1. K2CuC2O6 [Fdd2, orthorhombic]: r2SCAN+D3(BJ) cell volume V (88 atoms) 1201 Å³
2. Sr2NiCuN [P4/mmm, tetragonal]: r²SCAN conventional cell volume (5 atoms) 101.7 Å³, volume per atom 20.34 Å³
3. TbInO3 [P63cm, hexagonal]: RPBE volume of the conventional unit cell (30 atoms) 447.6 Å³
4. YBiO3 [R-3, rhombohedral]: PBEsol unit cell volume (hexagonal axes) 454.4 Å³, number of atoms in the cell 30
5. Sb [Pm-3m]: PBE cell volume (1 atom) 29.87 Å³, volume per atom 29.87 Å³
6. HfZr2TiN4 [Pmm2]: SevenNet-l3i5 (machine-learned potential) unit cell volume 91.89 Å³, number of formula units Z 1
7. Ga3AlAs2Sb2 [P3m1]: PBE volume of the conventional unit cell (8 atoms) 213.8 Å³, volume per atom 26.73 Å³
8. Ni6ZnGa8 [R-3]: r²SCAN unit cell volume (hexagonal axes) 609.9 Å³, number of atoms in the cell 45, volume per atom 13.55 Å³
9. NaIn3P2Te2 [P-4m2, tetragonal]: SevenNet-l3i5 (machine-learned potential) unit-cell volume 259.0 Å³, number of formula units Z 1, volume per atom 32.37 Å³
10. Hf2NbCo3 [P-3m1, trigonal]: r²SCAN volume of the conventional unit cell 92.58 Å³, number of atoms in the cell 6
11. Ta2W [P4/nmm]: PBEsol unit cell volume (Z = 2) 101.4 Å³
12. Ir2Ag5 [C2/m, monoclinic]: HSE06 cell volume 233.7 Å³, number of formula units Z 2, volume per atom 16.70 Å³
13. Na2Cu2MgZnTe4 [Pm]: r²SCAN conventional cell volume 254.6 Å³, number of atoms in the cell 10
14. CrFe4Rh5 [P4/mmm, tetragonal]: r²SCAN unit cell volume (Z = 1) 135.1 Å³
15. RbKAl2F8 [Cmmm, orthorhombic]: PBEsol conventional cell volume 322.8 Å³, number of formula units Z 2
16. Sc2RuPd [Fm-3m, cubic]: PBEsol unit cell volume 263.7 Å³, number of atoms in the cell 16
17. Na2WO4 [Fddd, orthorhombic]: r²SCAN volume of the unit cell 845.6 Å³, number of formula units Z 8
18. BaSrHgBi2 [Cmc21]: PET-OMat-S+D3(BJ) (machine-learned potential) unit cell volume (Z = 4) 719.4 Å³
19. NbC [Pm-3m, cubic]: rMS-RPBEl unit-cell volume 83.59 Å³, number of atoms in the cell 6
20. Na2PO3 [C2/m, monoclinic]: r²SCAN unit cell volume (Z = 4) 313.0 Å³, volume per atom 13.04 Å³
21. Sc2Zn3Ga4 [Cmce]: r²SCAN cell volume (36 atoms) 601.9 Å³
22. InSb3O6 [Pbca, orthorhombic]: r2SCAN+rVV10 volume of the conventional unit cell 1277 Å³, number of atoms in the cell 80
23. Li2CuW2O8 [P-1, triclinic]: PET-OMat-S (machine-learned potential) unit cell volume (13 atoms) 147.7 Å³, volume per atom 11.36 Å³
24. SnPbGe2 [P-4m2, tetragonal]: MACE-MPA-0 (machine-learned potential) unit-cell volume 121.3 Å³, number of formula units Z 1
25. BeHg2Se2Te [Imm2]: CAM-B3LYP conventional cell volume (12 atoms) 320.7 Å³
26. CoNi12Ag3 [P4/mmm]: EAM (force field) cell volume V 197.8 Å³, number of formula units Z 1
27. Gd3Ni2Rh2Si4 [Immm, orthorhombic]: r²SCAN cell volume 384.3 Å³, number of formula units Z 2, volume per atom 17.47 Å³
28. ZrPtZn3 [P21/m, monoclinic]: r²SCAN unit cell volume (10 atoms) 157.4 Å³
29. CeB6 [Pm-3m]: MS2 unit cell volume (7 atoms) 69.65 Å³
30. ferroelectric SrBi2Nb2O9: HSE06+D3 conventional cell volume 743.7 Å³, number of atoms in the cell 56
31. YNi2B2C [Fmmm]: PBEsol volume of the unit cell (Z = 4) 253.3 Å³
32. V2Ni [Fmmm, orthorhombic]: HISS cell volume 142.1 Å³, number of formula units Z 4